DFT results

RbAgMgSe2 (space group Cmme) by r2SCAN+rVV10 => stiffness matrix element C44 7.6 GPa, stiffness matrix element C55 9.9 GPa, stiffness matrix element C66 6.4 GPa
tetragonal Ag2AuS2 (space group #139) by r2SCAN+rVV10 => layer exfoliation energy 34.8 meV Å⁻², energy per atom required to isolate a layer from the bulk 91 meV atom⁻¹, monolayer density of states at the Fermi level 0.20 per eV per atom, single-layer work function Φ 4.94 eV, monolayer thickness between outermost atomic centers 4.64 Å